First-principles data

Calculations on α-copper indium diselenide with PET-OMat-S (machine-learned potential) yield a unit cell volume (Z = 4) of 405.7 Å³ and a volume per atom of 25.36 Å³.
With PBE+D3(BJ), we obtain for SnH₄ (stannane) (Pban, orthorhombic) (remark: doubtful) a unit cell volume of 159.3 Å³ and a number of atoms in the cell of 10.
With PET-OMat-S (machine-learned potential), we obtain for HfTa2C2 (Immm) a unit cell volume (10 atoms) of 138.1 Å³.
Calculations on NbSr₃LiN₄ (Pnna, orthorhombic) with r2SCAN yield a unit cell volume (Z = 4) of 603.0 Å³.